Calculated properties

orthorhombic Bi2Ca3O (space group Cmcm, no. 63) by r2SCAN+rVV10 -> elastic constant (C11) 86.2 GPa, elastic constant (C12) 24.9 GPa, elastic constant (C13) 21.8 GPa, elastic constant (C22) 103 GPa, elastic constant (C23) 20.0 GPa, elastic constant (C33) 88.1 GPa
triclinic SnTiCa2Si2O10 (space group P-1, no. 2), n-type conduction by HSE06 + spin-orbit coupling -> highest power factor over relaxation time (300 K) 13 ×10¹⁰ W/(m K² s), highest power factor over relaxation time (600 K) 13 ×10¹⁰ W/(m K² s), highest power factor over relaxation time (900 K) 13 ×10¹⁰ W/(m K² s)
CsAuS (space group Cmcm), electrons by HSE06 + spin-orbit coupling -> Seebeck coefficient at 900 K (doping 1e+18 per cm³) -583 μV/K, Seebeck coefficient at 900 K (doping 1e+19 per cm³) -386 μV/K, Seebeck coefficient at 900 K (doping 1e+20 per cm³) -198 μV/K, Seebeck coefficient at 900 K (doping 1e+21 per cm³) -90 μV/K
tetragonal MoNb5 (space group P4/mmm, no. 123) by HSE06 -> calculated band gap 0.00 eV
InNb0.5Ta0.5O4 (space group P2/c, no. 13), disordered solid solution by HSE06 -> gaps to the conduction edge at other points (near k = (0.23, 0, −0.4)) 5.06 eV, gaps to the conduction edge at other points (zone-boundary point k = (0, 0.5, 0)) 5.07 eV, gaps to the conduction edge at other points (near k = (0.04, 0.5, −0.13)) 5.10 eV, gaps to the conduction edge at other points (near k = (0.27, 0.5, −0.36)) 5.21 eV
cubic ZnAuSb (space group F-43m, no. 216) by r2SCAN -> elastic constant (C11) 98.7 GPa, elastic constant (C12) 83.1 GPa, elastic constant (C44) 17.5 GPa
cubic OsMn4Ta (space group F-43m, no. 216) by HSE06 (remark: without LO-TO splitting) -> highest zone-center phonon 379 cm⁻¹
tetragonal In3NiBa (space group I4mm, no. 107) by r2SCAN -> interband ε2 (3 eV) 12, interband ε2 (5 eV) 5.8
monoclinic GaCu3Se3 (space group Cm, no. 8) by HSE06 -> calculated band gap 0.18 eV
orthorhombic SnIrMgCa (space group Cmc2_1, no. 36) by r2SCAN -> volume 21.9 Å³ per atom
orthorhombic TiAlCsO4 (space group Imm2, no. 44) by r2SCAN -> electron density of states mass 22 m_e, effective density of conduction states at 300 K 2.6e+21 per cm³, distance to the next conduction band 0.00 eV, hole mass 10 m_e, hole density of states mass 13 m_e, effective density of valence states at 300 K 1.2e+21 per cm³
monoclinic PaNiLiS3 (space group P2_1/m, no. 11) by r2SCAN -> calculated band gap 0.20 eV
Pt2AgB (space group R3m) by PBEsol -> elastic constant C44 51.53 GPa, Drude plasma energy (mean over directions) 5.343 eV, Drude plasma energy (in the basal plane) 5.134 eV, Drude plasma energy (along c) 5.737 eV, resistivity times mean free path, ρλ (mean over directions) 15.48 10⁻¹⁶ Ω m², resistivity times mean free path, ρλ (in the basal plane) 15.84 10⁻¹⁶ Ω m²
monoclinic Nb2Se2S (space group P2_1/m, no. 11) by r2SCAN -> states at the Fermi level 0.37 per eV per atom
tetragonal Co2O5P (space group I4_1/amd, no. 141) by r2SCAN+U -> resistivity times mean free path along worst axis 128 ×10⁻¹⁶ Ω m²
monoclinic Cu3Ni2Ru (space group Pm, no. 6), +1% biaxial strain in the (010) plane by PBEsol -> density of states within about 0.2 eV of the Fermi level 1.093 states/eV per atom, energy relative to the unstrained cell 2.857 meV/atom, mean in-plane stress, positive in tension 3.841 GPa
Ba3La2Ti2Nb2O15 (space group P-3m1) by r2SCAN (remark: has imaginary modes) -> most imaginary phonon frequency -126 cm-1, highest phonon frequency 830 cm-1, highest longitudinal phonon frequency at gamma 830 cm-1
tetragonal SnZrHf2O8 (space group P-42m, no. 111) by HSE06 -> volume 11.0 Å³ per atom
triclinic C14H20MnN2O14 (space group P-1, no. 2) by r2SCAN+U+rVV10 shifted to the HSE06 gap -> refractive index at long wavelengths 1.72, electronic permittivity 2.97, refractive index at 589 nm 1.78, birefringence at long wavelengths 0.390, birefringence at 589 nm 0.459, onset of direct absorption at 1 per μm 3.75 eV
hexagonal NbZrB4 (space group P6/mmm, no. 191) by r2SCAN -> states at the Fermi level 0.23 per eV per atom
tetragonal AuPt3Ca4 (space group P4/mmm, no. 123) by r2SCAN -> reflectance (450 nm) 57 %, reflectance (550 nm) 68 %, reflectance (633 nm) 72 %, reflectance (650 nm) 71 %
monoclinic U2LiNa3S6 (space group C2/m, no. 12) by r2SCAN -> states at the Fermi level 0.18 per eV per atom
cubic Bi4Au3La3 (space group I-43d, no. 220), holes by r2SCAN + spin-orbit coupling (remark: The undoped crystal's own electrons and holes change the coefficient by 10 μV/K or more up to 10¹⁸ per cm³ at 300 K, up to 10²⁰ at 600 K and up to 10²⁰ at 900 K, and the second set's often at heavier doping and lower temperature too. Those values, of which some even have their sign reversed, hang on the gap, and on giving electrons and holes the same relaxation time. r2SCAN usually makes a gap too narrow. HSE06 gives these bands a gap of 0.49 eV) -> Seebeck coefficient at 300 K (doping 1e+18 per cm³) 613 μV/K, Seebeck coefficient at 300 K (doping 1e+19 per cm³) 431 μV/K, Seebeck coefficient at 300 K (doping 1e+20 per cm³) 240 μV/K, Seebeck coefficient at 300 K (doping 1e+21 per cm³) 77 μV/K
monoclinic PtLa2LiO6 (space group P2_1/c, no. 14) by HSE06 -> calculated least direct gap 0.97 eV
cubic Zn2IrLi (space group Fm-3m, no. 225) by r2SCAN -> shear modulus 46 GPa, Young's modulus 123 GPa
tetragonal CuPd4Mg5 (space group P4/mmm, no. 123) by r2SCAN -> field gradient Vzz (Cu) 0.03 ×10²¹ V/m²
monoclinic CuClF10 (space group P2_1/c, no. 14) by r2SCAN+rVV10 -> shear modulus 8.9 GPa, Young's modulus 22.7 GPa, Poisson ratio 0.27, density 3.16 g/cm³, hydrostatic bulk modulus 15.5 GPa, universal anisotropy index 0.99
tetragonal HgAg2GeS4 (space group I-4, no. 82) by r2SCAN -> magnetic moment 0.00 μB per atom
tetragonal BaTiO3 (space group P4mm), Ba vacancy by HSE06 (remark: By its imaginary polar vibration the perfect crystal would distort at 0 K, and these numbers are for the undistorted form) -> transition level above valence band (+2/+1) 0.53 eV, transition level below conduction band (+2/+1) 2.83 eV
La2AgP2O (space group C2/m) by HSE06 -> magnetic moment 0.00 μB per atom
monoclinic Po6Bi2As4Se3 (space group C2/m, no. 12) by r2SCAN+D3(BJ) -> formation energy -0.07 eV per atom
tetragonal Ir2TaTi3 (space group P4/mmm, no. 123) by r2SCAN -> unscreened plasma energy of free electrons 4.23 eV, least unscreened plasma energy over polarisations 2.28 eV, lowest plasmon 11.84 eV, sunlight absorbed by an opaque piece 40 %, daylight through a 10 nm film 23 %, width of hyperbolic range 0.00 eV